Computed values

Task: estimate the HSE06 result for monoclinic Ca2CrAsO6 [P21/m].
Answer: maximum absolute site-projected moment within Cr spheres 2.37 Bohr magnetons

Task: estimate the HSE06 result for monoclinic BaCoP2O7 [P21/c].
Answer: maximum absolute site-projected moment within Co spheres 2.61 Bohr magnetons

Q: What does HSE06 give for monoclinic MnSnGeO5 [C2/c]?
A: The maximum absolute site-projected moment within Mn spheres is 4.19 Bohr magnetons.

Q: What does HSE06 give for monoclinic Cu2O(AsO4) [Pc]?
A: The maximum absolute site-projected moment within Cu spheres is 1.02 Bohr magnetons and the maximum absolute site-projected moment within O spheres is 0.25 Bohr magnetons.

Task: estimate the HSE06 result for NiP3O9 [P-1].
Answer: maximum absolute site-projected moment within Ni spheres 1.79 Bohr magnetons and maximum absolute site-projected moment within O spheres 0.46 Bohr magnetons

Task: estimate the HSE06 result for monoclinic Cu3Mo2O10 [P21/c].
Answer: maximum absolute site-projected moment within Cu spheres 0.49 Bohr magnetons

Task: estimate the HSE06 result for MgRhOsO6 [P42nm].
Answer: maximum absolute site-projected moment within Os spheres 0.46 Bohr magnetons

Q: What does HSE06 give for triclinic K4PaO5 [P-1]?
A: The maximum absolute site-projected moment within O spheres is 0.30 Bohr magnetons.